With r2SCAN, we obtain for hexagonal CoMnS2 in P6_3mc a ferromagnetic stabilization energy relative to the lowest competing magnetic order of -209.1 meV per magnetic atom.
With r2SCAN+rVV10, we obtain for triclinic V5F12 in P-1 a ferromagnetic stabilization energy relative to the lowest competing magnetic order of 17 meV per magnetic atom.
With r2SCAN+rVV10, we obtain for FeRhReO6 in P-421m a ferromagnetic stabilization energy relative to the lowest competing magnetic order of -96 meV per magnetic atom.
Calculations on rhombohedral LaCo in R-3m with r2SCAN yield a ferromagnetic stabilization energy relative to the lowest competing magnetic order of 22 meV per magnetic atom.
With r2SCAN+rVV10, we obtain for Sr2FeAs2 in Ibam a ferromagnetic stabilization energy relative to the lowest competing magnetic order of -15 meV per magnetic atom.
Calculations on monoclinic CuNi(BO3)F in Pc with r2SCAN+U yield a ferromagnetic stabilization energy relative to the lowest competing magnetic order of -13 meV per magnetic atom.
Calculations on BaRu2O6 in F222 with r2SCAN+rVV10 yield a ferromagnetic stabilization energy relative to the lowest competing magnetic order of -93 meV per magnetic atom.
With r2SCAN, we obtain for tetragonal BaMnCuAs2 in I-4m2 a ferromagnetic stabilization energy relative to the lowest competing magnetic order of 81 meV per magnetic atom.
With r2SCAN+U, we obtain for rocksalt cobalt monoxide in Fm-3m a ferromagnetic stabilization energy relative to the lowest competing magnetic order of -66 meV per magnetic atom.
With r2SCAN, we obtain for tetragonal Sc3Co4Al in I4/mmm a ferromagnetic stabilization energy relative to the lowest competing magnetic order of -64 meV per magnetic atom.